B20 RuGe [P213]
functional: r2SCAN meta-GGA
unit cell volume (Z = 4): 114.4 Å³

CuHPO3·2H2O [P2_12_12_1]
functional: r2SCAN meta-GGA
unit cell volume: 437.3 Å³
number of formula units Z: 4

HfTa2Ir2B2 [Cmmm]
functional: r2SCAN meta-GGA
unit cell volume: 187.5 Å³
number of atoms in the cell: 14

LiCuAl2SeTe3 [P1]
functional: DFT (PBEsol)
unit cell volume: 210.3 Å³
number of atoms in the cell: 8
volume per atom: 26.29 Å³

Ta3VTe8 [P3m1]
functional: PBE+D3(BJ)
unit cell volume (Z = 1): 299.4 Å³

Fe2Co [P-3m1]
functional: EAM (force field)
unit cell volume (Z = 2): 68.91 Å³

ScB12 [Fm-3m]
functional: r2SCAN meta-GGA
unit cell volume: 405.1 Å³
number of atoms in the cell: 52

YSc9Zr2 [P4/mmm]
functional: r2SCAN meta-GGA
unit cell volume (Z = 1): 304.8 Å³

InBSb2 [R3m]
functional: DFT-LDA
unit cell volume (hexagonal axes, 12 atoms): 300.7 Å³

Ca2Ir4ZnPb3 [P-4m2]
functional: DFT (PBEsol)
unit cell volume: 210.6 Å³
number of formula units Z: 1

SrZn2As2 [P-3m1]
functional: DFT (PBEsol)
unit cell volume: 109.3 Å³
number of formula units Z: 1
volume per atom: 21.85 Å³

PbZn11Mo12O48 [C2]
functional: HSE06 hybrid DFT
unit cell volume (Z = 2): 1812 Å³

Co4Ni2Al3In3 [I4/mmm]
functional: r2SCAN meta-GGA
unit cell volume: 321.6 Å³
number of formula units Z: 2

Cu2AlGaO4 [P-3m1]
functional: r2SCAN meta-GGA
unit cell volume: 83.44 Å³
number of formula units Z: 1
volume per atom: 10.43 Å³

rutile-type silicon(IV) oxide
functional: BKS (force field)
unit cell volume (Z = 2): 45.75 Å³

Pb2SnS3 [P-3m1]
functional: DFT (PBEsol)
unit cell volume (Z = 1): 149.8 Å³